Computed values

At the r2SCAN meta-GGA level, magnesium iron hydride (Mg2FeH6) [Fm-3m] shows a unit cell volume of 257.0 Å³ and a number of formula units Z of 4.
According to r²SCAN+rVV10, CsMgS3Y [Cmcm] has a unit cell volume (24 atoms) of 670.6 Å³ and a volume per atom of 27.94 Å³.
According to SevenNet-0+D3(BJ) (machine-learned potential), GeGaSbS [P3m1] has a cell volume of 96.89 Å³, a number of atoms in the cell of 4 and a volume per atom of 24.22 Å³.
At the DFT-LDA level, C2CrTi [R3m] shows a cell volume V (hexagonal axes, 12 atoms) of 106.2 Å³.
According to PET-OMAD-S (machine-learned potential), MoP4TaW2 [Cm] has a cell volume V of 231.6 Å³ and a number of formula units Z of 2.
According to r²SCAN+rVV10, tungsten diphosphide (WP2) [Immm] has a unit cell volume (12 atoms) of 178.8 Å³ and a volume per atom of 14.90 Å³.
At the DFT-LDA level, Ga4N3Sb [P3m1] shows a cell volume (Z = 1) of 118.6 Å³.
At the GGA-PBEsol level, AsSbSe2U2 [P2_1/m] shows a unit cell volume of 266.3 Å³, a number of atoms in the cell of 12 and a volume per atom of 22.20 Å³.
At the MACE-MPA-0 (machine-learned potential) level, VTaGe [I4/mmm] shows a unit cell volume (Z = 4) of 198.4 Å³.
At the r2SCAN meta-GGA level, Y2AcAg3O6 [P63/mcm] shows a volume of the unit cell of 431.3 Å³ and a number of atoms in the cell of 24.
At the r2SCAN meta-GGA level, MoN3Y [P2_1/m] shows a unit cell volume of 153.5 Å³, a number of atoms in the cell of 10 and a volume per atom of 15.35 Å³.
At the r²SCAN+D4 level, γ-CuBr [F-43m] shows a cell volume V (Z = 4) of 178.2 Å³.